First-principles data

compound  space group  functional  result
Ba2ScRuO6  Fm-3m  DFT-HSE06  optical dielectric constant 5.43; refractive index 2.33; optical anisotropy Δn 0.000; reflectivity below the band gap 0.160; optical polarizability 19.2 Å³ per formula unit
ZnCrPuO6  P-31c  r2SCAN+U  mean Bader effective charge QB of Zn 1.46 e; mean Bader effective charge QB of Cr 1.90 e; mean Bader effective charge QB of Pu 2.71 e; mean Bader effective charge QB of O -1.01 e